Calculated properties

Task: estimate the PET-OMat-S (machine-learned potential) result for CrBiO4 (space group C2/c).
Answer: unit cell volume (Z = 4) 314.4 Å³

Task: estimate the HSE06+D3 result for ordered InSb0.5P0.5 (space group I-42d).
Answer: unit cell volume 459.0 Å³, number of atoms in the cell 16 and volume per atom 28.69 Å³

Task: estimate the MACE-MPA-0 (machine-learned potential) result for V3Mn3Sn2 (space group Pm).
Answer: unit cell volume (Z = 1) 119.1 Å³ and volume per atom 14.89 Å³

Task: estimate the PBE result for wurtzite indium arsenide.
Answer: unit cell volume (4 atoms) 118.6 Å³

Task: estimate the SevenNet-l3i5 (machine-learned potential) result for InLaPt2Al2 (space group P-3m1).
Answer: unit cell volume 121.9 Å³ and number of formula units Z 1

Task: estimate the r²SCAN result for FeOs2As6 (space group Pnnm).
Answer: unit cell volume 295.9 Å³, number of atoms in the cell 18 and volume per atom 16.44 Å³

Q: What does r²SCAN give for Yb2MgF6 (space group Cmce)?
A: The unit cell volume (36 atoms) is 457.9 Å³.

Q: What does MACE-MPA-0 (machine-learned potential) give for cubic zirconium nitride?
A: The unit cell volume (8 atoms) is 97.95 Å³.

Q: What does PBE+U give for EuDy2S4 (space group Pnma)?
A: The unit cell volume (28 atoms) is 686.6 Å³.

Task: estimate the r²SCAN+U+rVV10 result for Sr2Co2O5 (space group Pnma).
Answer: unit cell volume 466.2 Å³ and number of atoms in the cell 36

Task: estimate the LDA result for BaPbAg2Te2F2 (space group P4mm).
Answer: unit cell volume (Z = 1) 177.0 Å³

Q: What does r²SCAN give for magnesium orthovanadate (space group R-3m)?
A: The unit cell volume (hexagonal axes, 39 atoms) is 426.7 Å³.

Q: What does PBEsol give for Ni2SSe (space group P-6m2)?
A: The unit cell volume is 55.01 Å³ and the number of formula units Z is 1.

Task: estimate the PBEsol result for Ta4V4Fe3Co (space group P4/nbm).
Answer: unit cell volume (Z = 2) 331.9 Å³

Task: estimate the LDA result for Fe5Al3 (space group Im-3m).
Answer: unit cell volume (Z = 2) 173.8 Å³

Q: What does r²SCAN give for Ta3NbW2Co2 (space group Pmm2) (remark: doubtful: a missing or small moment may come from starting with too little spin, or none)?
A: The unit cell volume is 124.1 Å³, the number of formula units Z is 1 and the volume per atom is 15.52 Å³.

Task: estimate the r²SCAN result for Fe3Co4Si (space group P4/mmm).
Answer: unit cell volume 89.84 Å³, number of atoms in the cell 8 and volume per atom 11.23 Å³

Q: What does PBEsol give for ZrTiN2 (space group P-6m2)?
A: The unit cell volume is 42.23 Å³ and the number of formula units Z is 1.

Q: What does vdW-DF3-opt2 give for Zr2SnGeO8 (space group Cmmm)?
A: The unit cell volume is 287.2 Å³ and the number of formula units Z is 2.

Task: estimate the rev-vdW-DF2 result for TaW2N3 (space group Pm).
Answer: unit cell volume (6 atoms) 62.50 Å³

Task: estimate the r²SCAN result for YPd2Ge2 (space group I4/mmm).
Answer: unit cell volume 182.2 Å³ and number of formula units Z 2

Task: estimate the PET-MAD-S 1.6 (machine-learned potential) result for In3Ga4P3Sb4 (space group R3m).
Answer: unit cell volume (hexagonal axes, Z = 3) 1158 Å³

Q: What does PBE0 give for potassium triborate (space group P21/c)?
A: The unit cell volume is 1326 Å³ and the number of atoms in the cell is 108.

Q: What does HSE06 give for PbMnZnF6 (space group P312)?
A: The unit cell volume is 137.3 Å³, the number of formula units Z is 1 and the volume per atom is 15.26 Å³.

Q: What does PET-OMat-S (machine-learned potential) give for sodium yttrium oxide (space group R-3m)?
A: The unit cell volume (hexagonal axes) is 169.7 Å³, the number of atoms in the cell is 12 and the volume per atom is 14.14 Å³.

Q: What does HSE06 give for LaGa6Pd (space group P4/mmm)?
A: The unit cell volume (Z = 1) is 152.9 Å³.

Task: estimate the r²SCAN result for BaMo3Bi3 (space group P63/m).
Answer: unit cell volume 390.7 Å³ and number of formula units Z 2

Q: What does revTPSS give for rocksalt silver fluoride (space group Fm-3m)?
A: The unit cell volume is 118.4 Å³ and the number of formula units Z is 4.

Q: What does r²SCAN+D4 give for GaAlNP (space group R3m)?
A: The unit cell volume (hexagonal axes) is 179.6 Å³, the number of atoms in the cell is 12 and the volume per atom is 14.97 Å³.

Q: What does PBE give for Ag3Pt (space group Pm-3m)?
A: The unit cell volume (Z = 1) is 68.35 Å³.

Task: estimate the r²SCAN+rVV10 result for BaCdOSe (space group P63mc).
Answer: unit cell volume (8 atoms) 199.9 Å³

Q: What does SevenNet-0 (machine-learned potential) give for lutetium tantalate (space group Cmmm)?
A: The unit cell volume is 156.2 Å³, the number of atoms in the cell is 12 and the volume per atom is 13.02 Å³.